With r²SCAN, we obtain for hilgardite-1A (Ca2B5O9Cl·H2O) (P1, #1) a volume of the unit cell (20 atoms) of 205.4 Å³ and a volume per atom of 10.27 Å³.
With SevenNet-l3i5 (machine-learned potential), we obtain for GaAlO3 (R-3, #148) a cell volume (hexagonal axes) of 281.7 Å³, a number of formula units Z of 6 and a volume per atom of 9.388 Å³.